Calculated properties

ZrTiCoSi2 (space group No. 119) by PET-OMat-S (machine-learned potential) => unit cell volume (Z = 2) 152.9 Å³, volume per atom 15.29 Å³
HfCu4Ga (space group F-43m) by MS-B86bl => unit cell volume (24 atoms) 324.7 Å³
AgGaSiTe4 (space group No. 82) by r2SCAN => unit cell volume (14 atoms) 434.8 Å³
La4TeS3O4 (space group No. 8) by PBE => unit cell volume (24 atoms) 497.2 Å³, volume per atom 20.72 Å³